α-GeTe (space group R3m) was studied in r2SCAN+rVV10, where its volume of the unit cell (hexagonal axes, Z = 3) equals 163.0 Å³. Mg2AuRh (space group Fm-3m) was studied in r2SCAN+SOC, where its volume of the conventional unit cell equals 251.8 Å³ and its number of formula units Z equals 4.